Calculated properties

3R-copper scandium oxide by r²SCAN -> unit cell volume (hexagonal axes) 152.5 Å³, number of formula units Z 3, volume per atom 12.71 Å³
CuAlSn2As4 (space group I-4) by r²SCAN -> unit cell volume (Z = 2) 396.8 Å³, volume per atom 24.80 Å³